DFT-r2SCAN predicts that Ca5Rh2Ag2 (#64) has an average net Bader charge per Ca atom of 1.29 e, an average net Bader charge per Rh atom of -1.93 e and an average net Bader charge per Ag atom of -1.30 e. DFT-r2SCAN gives Zr4C2Sb (#63) an average net Bader charge per Zr atom of 1.51 e, an average net Bader charge per C atom of -2.19 e and an average net Bader charge per Sb atom of -1.64 e. DFT-r2SCAN gives Sc6RhAs2 (#189) an average net Bader charge per Sc atom of 1.32 e, an average net Bader charge per Rh atom of -3.51 e and an average net Bader charge per As atom of -2.21 e. DFT-r2SCAN gives SrAlSi2 (#164) an average net Bader charge per Sr atom of 1.35 e, an average net Bader charge per Al atom of 1.86 e and an average net Bader charge per Si atom of -1.61 e. DFT-r2SCAN predicts that Ag3BiF8 (P2) has an average net Bader charge per Ag atom of 1.12 e, an average net Bader charge per Bi atom of 2.23 e and an average net Bader charge per F atom of -0.70 e. r2SCAN+U predicts that TiWO4 (#10) has an average net Bader charge per Ti atom of 2.41 e, an average net Bader charge per W atom of 2.54 e and an average net Bader charge per O atom of -1.24 e. DFT-r2SCAN gives Na6OCl4 (#167) an average net Bader charge per Na atom of 0.87 e, an average net Bader charge per O atom of -1.61 e and an average net Bader charge per Cl atom of -0.90 e. DFT-r2SCAN gives Mg7ZnIn12 (#2) an average net Bader charge per Mg atom of 1.44 e, an average net Bader charge per Zn atom of -2.46 e and an average net Bader charge per In atom of -0.64 e. r2SCAN+rVV10 gives CsAg2PS4 (#23) an average net Bader charge per Cs atom of 0.80 e, an average net Bader charge per Ag atom of 0.41 e, an average net Bader charge per P atom of 1.50 e and an average net Bader charge per S atom of -0.78 e. DFT-r2SCAN gives Ti8WSn2 (#71) an average net Bader charge per Ti atom of 0.79 e, an average net Bader charge per W atom of -2.60 e and an average net Bader charge per Sn atom of -1.87 e. DFT-r2SCAN predicts that KZn4P3 (#166) has an average net Bader charge per K atom of 0.78 e, an average net Bader charge per Zn atom of 0.65 e and an average net Bader charge per P atom of -1.13 e. DFT-r2SCAN predicts that CrFeGe2 (#4) has an average net Bader charge per Cr atom of 0.62 e, an average net Bader charge per Fe atom of 0.16 e and an average net Bader charge per Ge atom of -0.39 e. r2SCAN+rVV10 gives La3FeBi (#160) an average net Bader charge per La atom of 0.96 e, an average net Bader charge per Fe atom of -1.14 e and an average net Bader charge per Bi atom of -1.74 e. r2SCAN+rVV10 gives SrCu (#194) an average net Bader charge per Sr atom of 0.90 e and an average net Bader charge per Cu atom of -0.90 e. DFT-r2SCAN predicts that Zr3GeCN (#164) has an average net Bader charge per Zr atom of 1.75 e, an average net Bader charge per Ge atom of -1.18 e, an average net Bader charge per C atom of -2.09 e and an average net Bader charge per N atom of -1.96 e. r2SCAN+rVV10 gives BiNbF10 (P-1) an average net Bader charge per Bi atom of 3.02 e, an average net Bader charge per Nb atom of 3.13 e and an average net Bader charge per F atom of -0.62 e.